DFT results

PET-OMat-S (machine-learned potential) predicts that Hg1 Mg2 S1 Se1 Te1 (Cm, no. 8) has a unit cell volume of 1037 Å³ and a number of formula units Z of 6.

PBE predicts that CoNiAl$_2$ intermetallic (P4/mmm, no. 123) has a unit cell volume of 47.63 Å³ and a number of formula units Z of 1.

PBE predicts that the praseodymium nickel germanide PrNiGe (Pnma, no. 62) has a unit cell volume of 236.2 Å³ and a number of atoms in the cell of 12.

r²SCAN predicts that the radium americium tantalum oxide Ra$_2$AmTaO$_6$ (I4/m, no. 87) has a unit cell volume (Z = 2) of 325.0 Å³.